trigonal Ta$_{4}$Mn$_{7}$Si (P-3m1, no. 164) | r2SCAN meta-GGA | V/N: 13.5 Å³/atom